First-principles data

Sr2Zn2SnSi (P-6m2) / DFT (r2SCAN) / unit cell volume: 156.7 Å³ / number of formula units Z: 1
tetragonal B2GeRu5W2 (P4/mbm) / DFT (r2SCAN) / conventional cell volume (20 atoms): 247.4 Å³